Simulation summary

When ZrAgPdAu in Pmmm is calculated with PBEsol+DMFT, the γ is 6.892 mJ/(mol K²).

When PtNi6Au in P4/mmm is calculated with PBEsol+DMFT, the γ is 101.12 mJ/(mol K²).

When IrRh2Co2Ni3 in Fmmm is calculated with PBEsol+DMFT, the γ is 101.84 mJ/(mol K²).

We ran PBEsol+DMFT on PtCo2 in Cmcm and found that its γ is 61.35 mJ/(mol K²).

We ran PBEsol+DMFT on NbGa in Cmcm (-1.5% equibiaxial strain in (010)) and found that its γ is 1.332 mJ/(mol K²).

When La2RhAuC in P4/mmm is calculated with PBEsol+DMFT, the γ is 5.310 mJ/(mol K²).

When ZrNbAlC in P-6m2 is calculated with PBEsol+DMFT, the γ is 3.692 mJ/(mol K²).

When GaVSe4 in Pnc2 is calculated with PBEsol+DMFT, the γ is 7.380 mJ/(mol K²).

When Co3N in P6322 is calculated with PBEsol+DMFT, the γ is 41.88 mJ/(mol K²).

When RhNiP in P-62m is calculated with PBEsol+DMFT, the γ is 3.663 mJ/(mol K²).

We ran PBEsol+DMFT on Co5Ge3 in Cmmm and found that its γ is 26.944 mJ/(mol K²).

When the (110) surface of SrLaCoH6 in F-43m (5.1 Å thick) is calculated with PBEsol+DMFT, the γ is 10.818 mJ/(mol K²).

When TaNiGe in Pnma is calculated with PBEsol+DMFT, the γ is 3.516 mJ/(mol K²).

When Ni3Au3Ag2 in Fmm2 is calculated with PBEsol+DMFT, the γ is 35.368 mJ/(mol K²).

When Ti2Cu3Ga in Cmmm is calculated with PBEsol+DMFT, the γ is 26.136 mJ/(mol K²).

We ran PBEsol+DMFT on Fe9Al2Pt in P-3m1 and found that its γ is 327.6 mJ/(mol K²).